Task: estimate the r²SCAN+U result for orthorhombic K<sub>2</sub>SrNpF<sub>8</sub> (space group Pmmm).
Answer: volume of the conventional unit cell (12 atoms) 201.2 Å³

Task: estimate the r²SCAN+rVV10 result for monoclinic Pr<sub>2</sub>Tb<sub>3</sub>Ga<sub>4</sub> (space group P2<sub>1</sub>/c).
Answer: volume of the conventional unit cell (Z = 2) 465.7 Å³

Task: estimate the r²SCAN+rVV10 result for orthorhombic Cs<sub>2</sub>V<sub>2</sub>Br<sub>5</sub>Cl (space group Amm2) (remark: not the ground state).
Answer: volume of the conventional unit cell (20 atoms) 611.3 Å³

Task: estimate the LDA result for hexagonal LaRu<sub>3</sub>SiGe (space group P6<sub>3</sub>/mmc).
Answer: volume of the conventional unit cell 198.2 Å³, number of formula units Z 2 and volume per atom 16.52 Å³

Task: estimate the rVV10 result for orthorhombic PbH<sub>3</sub>Cl (space group Cmc2<sub>1</sub>).
Answer: volume of the conventional unit cell 342.5 Å³ and number of atoms in the cell 20

Task: estimate the PET-MAD-S 1.6+D3(BJ) (machine-learned potential) result for rhombohedral SbAt<sub>3</sub> (space group R-3).
Answer: volume of the conventional unit cell (hexagonal axes) 1037 Å³ and number of formula units Z 6

Q: What does r²SCAN give for orthorhombic Sr<sub>6</sub>Ga<sub>2</sub>Bi (space group Immm)?
A: The volume of the conventional unit cell is 1382 Å³ and the number of atoms in the cell is 36.

Task: estimate the r²SCAN+rVV10 result for tetragonal CaMgSb (space group P4/nmm).
Answer: volume of the conventional unit cell 159.7 Å³ and number of atoms in the cell 6